* C6H6N4 in P21/c: r2SCAN+rVV10 electron density of states mass 4.1 m_e, effective density of conduction states at 300 K 2.1e+20 per cm³, distance to the next conduction band 0.15 eV, hole mass 5.3 m_e, hole density of states mass 6.5 m_e, effective density of valence states at 300 K 4.1e+20 per cm³
* trigonal Ga4P2AsSb in P3m1: r²SCAN energy of formation -0.36 eV per atom
* cubic AlTi3N4 in Pm-3m: r²SCAN bulk modulus 287 GPa
* PdSeO3 in C2/m, monoclinic, Nd-for-Pd substitution: HSE (remark: further charges may be stable; 4f levels left out) transition level above valence band (+1/0) 1.51 eV, transition level below conduction band (+1/0) 0.68 eV